First-principles data

r2SCAN meta-GGA gives Ru₂ZnSi₂ in I4/mmm a unit-cell volume of 129.8 Å³ and a number of formula units Z of 2.
rVV10 gives Ta₂Se in P4/nmm a unit cell volume of 118.6 Å³ and a number of formula units Z of 2.